[r²SCAN+rVV10] Rb₃U₃VS₈ in R3̄m, No. 166: spin polarization P of the electric current = 100 %
[r2SCAN] Sr2NiZn2As3 in P63/mmc: spin polarization P of the electric current = -11 %
[r²SCAN+U] Ca₃EuV₄O₁₂ in Pm, No. 6: spin polarization P of the electric current = -49 %
[r2SCAN] Cs₂Na₂BaF₇ in C2/m, No. 12: spin polarization P of the electric current = -60 %